Simulation summary

According to PBEsol+DMFT, cubic MgPdPtZr [F-43m] has a Sommerfeld coefficient γ of 6.044 mJ/(mol K²).
According to PBEsol+DMFT, rhombohedral NPdTi2 [R-3m] has a Sommerfeld coefficient γ of 6.208 mJ/(mol K²).
According to PBEsol+DMFT, rhombohedral AgIn3Ni8 [R3m] has a Sommerfeld coefficient γ of 56.12 mJ/(mol K²).
At the PBEsol+DMFT level, tetragonal MoTa3W2 [P4/mmm] shows a Sommerfeld coefficient γ of 11.016 mJ/(mol K²).
According to PBEsol+DMFT, orthorhombic AlRu3Sc2 [Cmmm] has a Sommerfeld coefficient γ of 13.098 mJ/(mol K²).
At the PBEsol+DMFT level, rhombohedral Co7Mo3NbW2 [R3m] (-2.4% biaxial strain parallel to (0001)) shows a Sommerfeld coefficient γ of 58.98 mJ/(mol K²).
According to PBEsol+DMFT, NbS [P-6m2] (-0.75% uniaxial strain along [1-100]) has a Sommerfeld coefficient γ of 3.644 mJ/(mol K²).
At the PBEsol+DMFT level, tetragonal Co2Ni3 [I4/mmm] shows a Sommerfeld coefficient γ of 104.30 mJ/(mol K²).
According to PBEsol+DMFT, tetragonal ordered ScHf0.5Ti0.5RuCo [P4mm] (+2.25% [001]/[110] shear strain) has a Sommerfeld coefficient γ of 4.968 mJ/(mol K²).
At the PBEsol+DMFT level, L12 Ir3V shows a Sommerfeld coefficient γ of 5.544 mJ/(mol K²).
According to PBEsol+DMFT, L10 NiPd has a Sommerfeld coefficient γ of 33.40 mJ/(mol K²).
According to PBEsol+DMFT, cubic CoCuPtTi [F-43m] has a Sommerfeld coefficient γ of 4.800 mJ/(mol K²).